Computed values

## Mg4Se3S [Pm-3m]
DFT (r2SCAN) results
volume of the unit cell: 157.4 Å³
number of formula units Z: 1

## TaW4Mo [P-1]
SevenNet-l3i5 (machine-learned potential) results
volume of the unit cell (Z = 1): 98.10 Å³

## HgBeS2 [#8]
hybrid DFT (HSE06) results
volume of the unit cell: 307.7 Å³
number of atoms in the cell: 16

## Heusler LuPd2Pb [Fm-3m]
DFT-LDA results
volume of the unit cell (Z = 4): 292.6 Å³

## Ta2NbCN2 [#6]
r2SCAN+SOC results
volume of the unit cell: 69.97 Å³
number of formula units Z: 1

## Lu6Se5 [#12]
DFT (r2SCAN) results
volume of the unit cell: 511.2 Å³
number of formula units Z: 2
volume per atom: 23.23 Å³

## BaScIr6Si4 [#191]
PET-OMAD-S (machine-learned potential) results
volume of the unit cell (Z = 1): 195.9 Å³
volume per atom: 16.32 Å³

## Ta6CuPd3 [Amm2]
DFT (r2SCAN) results
volume of the unit cell (20 atoms): 329.4 Å³
volume per atom: 16.47 Å³